Calculated properties

NiCoO3 [R3] was studied in r²SCAN+U, where its total magnetic moment equals 1.0 μB per formula unit. TaCo4Al3 [I4/mmm] was studied in PBEsol+SOC, where its total magnetic moment equals 2.07 μB per formula unit. tetragonal Ba3O2 (barium oxide) [I41md] was studied in r²SCAN+rVV10, where its total magnetic moment equals 0.00 μB per formula unit. orthorhombic CsRbNiCl5 (cesium rubidium nickel chloride) [Imm2] was studied in DFT-PBEsol (remark: another spin order may be lower), where its total magnetic moment equals 1.00 μB per formula unit. Within r²SCAN+U, ScV2O6 [P1] is found to have a total magnetic moment of 1.00 μB per formula unit. monoclinic intermetallic RuCo [P2/m] was studied in TPSS (remark: another spin order may be lower), where its total magnetic moment equals 1.02 μB per formula unit. orthorhombic Eu2SrCo6P6 (europium strontium cobalt phosphide) [Immm] was studied in PBE+U (remark: another spin order may be lower), where its total magnetic moment equals 16.61 μB per formula unit. Within PBE+U, Li5Sn2Ni5O12 [C2] (remark: other calculations of this phase find no net moment) is found to have a total magnetic moment of 9.00 μB per formula unit. rhombohedral Sb2SiTe4 [R-3m] was studied in r²SCAN+rVV10, where its total magnetic moment equals 0.00 μB per formula unit. tetragonal DyNi2P2 (dysprosium nickel phosphide) [I4/mmm] was studied in HISS (remark: other calculations of this phase find no net moment), where its total magnetic moment equals 5.01 μB per formula unit. tetragonal In2BiP (indium bismuth phosphide) [I-42d] was studied in HSE06+D3, where its total magnetic moment equals 0.00 μB per formula unit. monoclinic Cr2B (chromium boride) [C2/m] was studied in DFT-r2SCAN, where its total magnetic moment equals 0.00 μB per formula unit. Within r²SCAN+rVV10, monoclinic Ag(NO3)2 [C2/c] is found to have a total magnetic moment of 0.00 μB per formula unit. monoclinic Al2TeS4 [C2/m] was studied in r²SCAN+rVV10, where its total magnetic moment equals 0.00 μB per formula unit. Within DFT-r2SCAN, triclinic Fe2Al5Ge3 (iron aluminum germanide) [P1] is found to have a total magnetic moment of 0.00 μB per formula unit. Within DFT-r2SCAN, tetragonal intermetallic LaPd2Au [P4/mmm] is found to have a total magnetic moment of 0.00 μB per formula unit. Within DFT-r2SCAN, rhombohedral SrO2 (strontium oxide) [R-3] is found to have a total magnetic moment of 0.00 μB per formula unit. Within DFT-r2SCAN, triclinic NaEuTi2O6 (sodium europium titanium oxide) [P1] is found to have a total magnetic moment of 6.0 μB per formula unit. orthorhombic intermetallic CaPt [Cmcm] was studied in DFT-r2SCAN, where its total magnetic moment equals 0.00 μB per formula unit. Within DFT-r2SCAN, Zr3W2N3 [P4/nmm] is found to have a total magnetic moment of 0.00 μB per formula unit. Within DFT-r2SCAN, MgNb2N4 [R-3m] is found to have a total magnetic moment of 0.00 μB per formula unit. Within r²SCAN+rVV10, orthorhombic Cs4CoO2I2 [Immm] is found to have a total magnetic moment of 0.00 μB per formula unit. rhombohedral intermetallic Nb6Fe7 [R-3m] was studied in DFT-PBE (remark: other calculations of this phase find no net moment), where its total magnetic moment equals 8.47 μB per formula unit. LiMo2O3(OH) [Cm] was studied in r²SCAN+U, where its total magnetic moment equals 0.00 μB per formula unit.